* Sn3Te (P4/mmm): PBEsol conventional cell volume 116.0 Å³, number of formula units Z 1